Calculations on Sc2HfN3 (space group Immm) with GGA-PBEsol (remark: without LO-TO splitting) yield an ω_max(Γ) of 573 cm⁻¹.

Calculations on ordered ScMg0.5Zn0.5Pd2 (space group R-3m) with r²SCAN yield an elastic modulus c11 of 174 GPa, an elastic modulus c12 of 102 GPa, an elastic modulus c13 of 89.6 GPa, an elastic modulus c33 of 186 GPa, an elastic modulus c44 of 21.6 GPa and an elastic modulus c14 of -16.1 GPa.

Calculations on Ti2MnIr (space group P4/mmm) with r²SCAN yield an interband imaginary permittivity ε″ at 0.5 eV of 47, an interband imaginary permittivity ε″ at 0.75 eV of 29, an interband imaginary permittivity ε″ at 1 eV of 26, an interband imaginary permittivity ε″ at 1.25 eV of 27, an interband imaginary permittivity ε″ at 1.5 eV of 33 and an interband imaginary permittivity ε″ at 2 eV of 35.

With r2SCAN shifted to the HSE06 gap, we obtain for Na3AsO3S (space group R3c) a refractive index perpendicular to the c axis at 589 nm of 1.72 and a n (E ∥ c, λ = 589 nm) of 1.84.